| formula | symmetry | functional | result | experiment |
|---|---|---|---|---|
| gamma-GeTe | #62 | r²SCAN+rVV10 | mh* (∥ b) 0.036 m₀; c-axis hole effective mass 0.11 m₀; hole effective mass along a 0.16 m₀ | GeTe (R3m): hole mass 0.3 m_e (2e+20 carriers per cm³, density-of-states) |
| monoclinic NdS4SmTl2 | #10 | r²SCAN+rVV10 | hole effective mass perpendicular to the ab plane 0.22 m₀; mh* (∥ b) 0.51 m₀; hole effective mass along a 0.51 m₀ | - |
| monoclinic AuCsS3Sn | #12 | r²SCAN+rVV10 | mh* (∥ b) 0.48 m₀; effective hole mass 22° away from the [101] direction 2.4 m₀; effective hole mass 11° away from the [10−1] direction 6.0 m₀ | - |
| monoclinic Cu2O4Se | - | r2SCAN | m* of holes at 6° from the a-axis 8.6 m₀; valence-band hole effective mass at an angle of 6° to the reciprocal axis c* 21 m₀; mh* (∥ b) 33 m₀ | - |